HSE06 run on orthorhombic AuCa2 (space group No. 64), uniaxial strain ε = +1% along [100] (remark: without LO-TO splitting) finished: highest Γ-point phonon frequency = 174 cm-1
r2SCAN+rVV10 run on orthorhombic AuYTe2 (space group No. 46) (remark: without LO-TO splitting) finished: highest Γ-point phonon frequency = 177 cm-1